Simulation summary

Calculations on Zr2PTe2 (R-3m, rhombohedral) with r2SCAN+rVV10 yield a perceptual lightness L* of 70, an a* of -3, a CIE b* of 1 and a colour coordinate C* (CIELAB) of 3.
With HSE06, we obtain for BiAgCl4 (C2/c, monoclinic) a theoretical smallest direct band-gap energy Eg,dir of 4.21 eV, a theoretical band gap including spin-orbit coupling of 3.10 eV and a theoretical minimum direct band gap with spin-orbit coupling of 3.14 eV.
With r2SCAN+SOC, we obtain for GaInPdBa (R3m, rhombohedral) an E_form of -0.61 eV atom⁻¹.
With HSE06 + SOC, we obtain for holes in BaAgScS3 (P21/m) a S (600 K, doping 1e+18 cm⁻³) of 599 μV/K, a S (600 K, doping 1e+19 cm⁻³) of 402 μV/K, a S (600 K, doping 1e+20 cm⁻³) of 212 μV/K and a S (600 K, doping 1e+21 cm⁻³) of 52 μV/K.
With r2SCAN, we obtain for Rh5TaTi6 (Immm, orthorhombic) a Bader partial charge averaged over Ti sites of 1.35 e, a Bader partial charge averaged over Ta sites of -0.55 e and a Bader partial charge averaged over Rh sites of -1.51 e.
With PBEsol, we obtain for Zn5SSe4 (R3m) (+1.2% biaxial strain in the (11-20) plane) an energy relative to the unstrained structure of 2.425 meV/atom and an average in-plane normal stress (+ tensile, − compressive) of 1.481 GPa.
Calculations on Pd6Ni2Co (Fmmm, orthorhombic) with r2SCAN + SOC yield an orbital magnetic moment of cobalt with spins along the a axis of 0.083 μB and an orbital magnetic moment of nickel with spins along the a axis of 0.075 μB.
Calculations on In4Al2NAs5 (P3m1) with revM06 yield a theoretical band gap of 1.27 eV.
With r2SCAN+rVV10, we obtain for TbPr2K3Se6 (C2/m, monoclinic) (remark: 4f levels left out) an energy above the hull (EAH) of 3 meV/atom and a mass density of 4.73 g/cm^3.
Calculations on In4PtBa (Pmma, orthorhombic) with r2SCAN yield an ωp of 3.64 eV, a Fermi velocity vF (rms) of 6.95 ×10⁵ m/s, a bulk resistivity × electron mean free path of 27.2 ×10⁻¹⁶ Ω m², a minimum plasma frequency of 3.36 eV, a max. plasma freq. of 3.86 eV and a resistivity–mean free path product along the best axis of 25.4 ×10⁻¹⁶ Ω m².
Calculations on the point defect N_Se in Bi2AgSe3Cl (P2_1/m, monoclinic) (2e site, x = 0.05, y = 0.25, z = 0.15, in the growth limit that most favours the defect) with r2SCAN+rVV10 with HSE06 band edges yield a formation energy at the VBM for charge state 0 of 3.58 eV and a formation energy at the VBM for charge state -1 of 3.58 eV.
Calculations on Sn2PtNi5 (I4/mmm, tetragonal) with r2SCAN yield a bulk modulus B of 193 GPa.
Calculations on Ca4Ag3Ge (R-3m) (at 1.5 GPa) with r2SCAN yield a V/N of 23.8 Å3/atom.
Calculations on the (010) surface plane of ZnAg2SiO4 (Pc, monoclinic) (top layer O, then AgZnO) with r2SCAN yield a surface relaxation Δz of the outer O atoms (relative to the slab center, outward positive) of -0.02 Å.
Calculations on W2CuCaO8 (P-1, triclinic) with r2SCAN yield a B/G of 1.96, a longitudinal sound velocity vL of 4.61 km/s, a speed of sound (transverse waves) of 2.54 km/s, an average sound speed v_avg of 2.83 km/s, a Debye temp. of 362 K and a lower limit of lattice thermal conductivity of 1.0 W/m-K.
With r2SCAN+rVV10 shifted to the HSE06 gap, we obtain for C10H24CuN4O14 (P-1, triclinic) a lowest photon energy with direct absorption coefficient α_dir ≥ 1 μm⁻¹ of 5.93 eV, a theoretical excess of the optical onset over the energy gap of 1.40 eV, a lowest photon energy with direct absorption coefficient α_dir ≥ 10 μm⁻¹ of 6.16 eV, a coefficient of direct absorption for 589 nm light of 0.00 per μm and an ideal solar cell efficiency η (thickness L = 0.5 μm, direct absorption) of 0.0 %.
Calculations on Mg2BO3F (Pnma, orthorhombic) with HSE06 yield a theoretical smallest direct band-gap energy Eg,dir of 6.57 eV and a theoretical band gap including spin-orbit coupling of 6.54 eV.
Calculations on YAu2Ga (R-3m) with r2SCAN yield a worst-axis resistivity scaling figure of merit ρ0 × λ of 14.6 ×10⁻¹⁶ Ω m².
Calculations on the (010) surface plane of CdNdCsTe3 (Cmcm, orthorhombic) with r2SCAN+rVV10 yield a γ_surf of 0.27 J/m2.
Calculations on CoSrF4 (Ama2, orthorhombic) with r2SCAN+U yield a magnetic moment of 0.00 μB per atom.
Calculations on fcc Al(111)/trigonal HfS2(0001) with r2SCAN+rVV10 yield a minimum atom–atom distance between film and substrate of 2.55 Å and an interface dipole of -1.14 eV.
With r2SCAN+U, we obtain for CdCuO2 (P4/mmm, tetragonal) an elastic shear modulus of 47 GPa and a Young's modulus of elasticity of 128 GPa.
Calculations on Cu2Ti3VP6O24 (P1, triclinic) with HSE06 yield a theoretical smallest direct band-gap energy Eg,dir of 0.12 eV.
With r2SCAN, we obtain for AlMnV (I4mm, tetragonal) a ⟨ε2^inter⟩ (800–2500 nm) of 22.
Calculations on Pd8AgGe2 (C2/m) with MACE-MPA-0 (machine-learned potential) yield a V/N of 15.7 Å3/atom.
With HSE06, we obtain for K3Zn2F7 (I4/mmm) (+2.4% biaxial strain in the (100) plane) a theoretical smallest direct gap of 7.759 eV.
With HSE06, we obtain for CH5MnO4P (Pnma, orthorhombic) a theoretical single-layer band gap of 4.88 eV.
Calculations on Y4O (C2/c, monoclinic) with r2SCAN+rVV10 yield a V/N of 28.8 Å3/atom.
Calculations on open-framework Si (Si24) (Cmcm, orthorhombic) (temperature: 600 K) with r2SCAN yield a κL of 27 W/m-K, an isotope-pure lattice thermal conductivity (LTC) of 28 W/m-K, a lattice thermal conductivity at a grain size of 100 nm of 13 W/m-K, a lattice thermal diffusivity of 15 mm²/s, a CV/V of 1.80 MJ/(m³ K) and a Cv-weighted anharmonic phonon linewidth as % of frequency of 0.81.
With r2SCAN, we obtain for Na2Cu2P2O7F2 (C2/c, monoclinic) an E_form of -2.13 eV atom⁻¹.
Experiment gives BP (F-43m) a shear modulus of 136 GPa and a Young's modulus of 324 GPa. Calculations on BP (P6_3mc, hexagonal) with r2SCAN+rVV10 yield an elastic shear modulus of 174 GPa and a Young's modulus of elasticity of 391 GPa.
Calculations on Ni4Li3Ge4 (I-43m, cubic) with r2SCAN yield a DOS at the Fermi level of 0.36 per eV per atom.